- Na2(H2SeO3)(SeO4)·H2O in Cmc21: DFT (r2SCAN) energy above hull 0.0 meV/atom, cohesive energy 3.64 eV/atom, density 3.06 g/cm³
- Ba$_{3}$In$_{2}$As$_{4}$ in C2/m, monoclinic: r²SCAN+rVV10 energy above hull 33 meV/atom, cohesive energy 3.74 eV/atom, density 5.57 g/cm³
- BaVSe$_{3}$ in P2$_{1}$/m, monoclinic: r²SCAN+rVV10 energy above hull 26 meV/atom, cohesive energy 4.51 eV/atom, density 5.18 g/cm³
- Bi2SeCl2 in C2/m: r²SCAN+rVV10 energy above hull 47 meV/atom, cohesive energy 2.86 eV/atom, density 6.21 g/cm³, formation energy with spin-orbit coupling -0.697 eV/atom
- SnGe$_{2}$Se$_{3}$ in P2$_{1}$/m, monoclinic: r²SCAN+rVV10 energy above hull 42 meV/atom, cohesive energy 3.56 eV/atom, density 5.67 g/cm³, formation energy with spin-orbit coupling -0.274 eV/atom
- Cs2KAlCl6 in No. 225: r²SCAN+rVV10 energy above hull 0.0 meV/atom, cohesive energy 3.62 eV/atom, density 3.09 g/cm³
- ordered Rb0.5K1.5InCl3 in C2/m: r²SCAN+rVV10 energy above hull 64 meV/atom, cohesive energy 3.22 eV/atom, density 2.83 g/cm³
- MgSnMoO6 in P42nm: DFT (r2SCAN) energy above hull 110 meV/atom, cohesive energy 5.25 eV/atom, density 5.45 g/cm³, formation energy with spin-orbit coupling -2.172 eV/atom
- HfP$_{2}$S$_{6}$ in R3, rhombohedral: r²SCAN+rVV10 energy above hull 0.0 meV/atom, cohesive energy 4.37 eV/atom, density 3.43 g/cm³, formation energy with spin-orbit coupling -0.784 eV/atom
- Cs2AuCl5 in I4mm: r²SCAN+rVV10 energy above hull 24 meV/atom, cohesive energy 2.96 eV/atom, density 4.09 g/cm³, formation energy with spin-orbit coupling -1.474 eV/atom
- LaCuMg2S4 in Cmcm: DFT (r2SCAN) energy above hull 48 meV/atom, cohesive energy 4.53 eV/atom, density 4.08 g/cm³
- U$_{2}$Pu$_{3}$O$_{10}$ in C2/m, monoclinic: r²SCAN+U energy above hull 1 meV/atom, density 11.35 g/cm³
- Li2Pb3Se4 in C2/m: r²SCAN+rVV10 energy above hull 51 meV/atom, cohesive energy 3.46 eV/atom, density 7.02 g/cm³, formation energy with spin-orbit coupling -0.797 eV/atom
- CsUIrS$_{3}$ in Cmcm, orthorhombic: r²SCAN+rVV10 energy above hull 96 meV/atom, cohesive energy 5.23 eV/atom, density 7.43 g/cm³, formation energy with spin-orbit coupling -1.307 eV/atom
- CaAl$_{2}$Br$_{8}$ in C2/c, monoclinic: r²SCAN+rVV10 energy above hull 0.0 meV/atom, cohesive energy 3.50 eV/atom, density 3.43 g/cm³
- orthorhombic TeF$_{6}$: r²SCAN+rVV10 energy above hull 0.0 meV/atom, cohesive energy 3.34 eV/atom, density 4.17 g/cm³, formation energy with spin-orbit coupling -2.213 eV/atom; vs experimental value: TeF6 (phase not stated): density = 4 g/cm³ (82 K)
- CaBi2RuO6 in C2: DFT (r2SCAN) energy above hull 70 meV/atom, cohesive energy 4.61 eV/atom, density 7.78 g/cm³, formation energy with spin-orbit coupling -1.529 eV/atom
- CsAs$_{4}$O$_{6}$Br in P6/mmm, hexagonal: r²SCAN+rVV10 energy above hull 0.0 meV/atom, cohesive energy 4.09 eV/atom, density 4.44 g/cm³
- TlCrBr$_{4}$ in C2/c, monoclinic: r²SCAN+U+rVV10 energy above hull 65 meV/atom, density 5.17 g/cm³, formation energy with spin-orbit coupling -0.895 eV/atom
- Cs2UCl2F4 in C2/m: r²SCAN+U energy above hull 55 meV/atom, density 4.41 g/cm³
- K$_{3}$TmSc$_{2}$O$_{6}$ in C2/m, monoclinic: DFT (r2SCAN) (remark: 4f levels left out) energy above hull 7 meV/atom, density 4.60 g/cm³
- Tm$_{6}$TeO$_{12}$ in R-3, rhombohedral: DFT (r2SCAN) (remark: 4f levels left out) energy above hull 0.0 meV/atom, density 9.06 g/cm³, formation energy with spin-orbit coupling -3.492 eV/atom
- CsCuHfS$_{3}$ in Cmcm, orthorhombic: DFT (r2SCAN) energy above hull 0.0 meV/atom, cohesive energy 4.79 eV/atom, density 5.48 g/cm³, formation energy with spin-orbit coupling -1.486 eV/atom
- K$_{3}$La$_{3}$HfTe$_{8}$ in R-3m, rhombohedral: r²SCAN+rVV10 energy above hull 45 meV/atom, cohesive energy 4.36 eV/atom, density 4.87 g/cm³, formation energy with spin-orbit coupling -1.541 eV/atom
- BaMn(SeO$_{4}$)$_{2}$ in R-3, rhombohedral: r²SCAN+U energy above hull 52 meV/atom, density 4.65 g/cm³
- K$_{3}$Ti$_{2}$NbO$_{8}$ in P-3m1, trigonal: DFT (r2SCAN) energy above hull 57 meV/atom, cohesive energy 5.74 eV/atom, density 3.33 g/cm³
- Ca2CeBr6 in C2/m: r²SCAN+rVV10 energy above hull 46 meV/atom, cohesive energy 4.11 eV/atom, density 3.89 g/cm³
- Tb$_{3}$CuSiS$_{7}$ in P6$_{3}$, hexagonal: DFT (r2SCAN) (remark: 4f levels left out) energy above hull 0.0 meV/atom, density 5.44 g/cm³; vs experimental value: density = 5.493 g/cm³ (hexagonal, calculated from X-ray cell)
- CaIn$_{2}$Te$_{4}$ in I-4, tetragonal: r²SCAN+rVV10 energy above hull 92 meV/atom, cohesive energy 3.26 eV/atom, density 5.10 g/cm³, formation energy with spin-orbit coupling -0.753 eV/atom
- Tl4NpSe4 in C2/m: r²SCAN+rVV10 energy above hull 0.0 meV/atom, cohesive energy 3.67 eV/atom, density 8.38 g/cm³, formation energy with spin-orbit coupling -0.824 eV/atom
- Sc$_{2}$Te$_{3}$ in R-3c, rhombohedral: r²SCAN+rVV10 energy above hull 37 meV/atom, cohesive energy 4.59 eV/atom, density 5.22 g/cm³, formation energy with spin-orbit coupling -1.396 eV/atom; vs experimental value: Sc2Te3 (hexagonal): density = 5.29 g/cm³ (298 K); Sc2Te3 (phase not stated): cohesive energy = 4.38 eV per atom (heats of formation)
- Cs$_{2}$Na$_{2}$PuS$_{4}$ in C2/m, monoclinic: r²SCAN+rVV10 energy above hull 35 meV/atom, cohesive energy 3.73 eV/atom, density 4.45 g/cm³, formation energy with spin-orbit coupling -1.540 eV/atom